First-principles data

Within PBE, rhombohedral Mn2Co4GaSn (space group R-3m) is found to have a total spin moment of 9.10 μB/formula unit.

stannite-type copper cadmium tin selenide was studied in PBE, where its total spin moment equals 0.00 μB/formula unit.